DFT results

crystal  symmetry  system  method  remark  linear thermal expansion coefficient perpendicular to the c axis at room temperature [×10⁻⁶ K⁻¹]  α_c at room temperature [×10⁻⁶ K⁻¹]  measured
tellurium  P3121  at a pressure of 2 GPa  r2SCAN  doubtful: two programs disagree under PBEsol  20.71  1.039  Te (trigonal, P3121) at ambient pressure: linear thermal expansion coefficient = 27.2 10⁻⁶/K (single crystal, in the basal plane, 293 to 373 K), linear thermal expansion coefficient = -1.6 10⁻⁶/K (single crystal, along c, 293 to 373 K)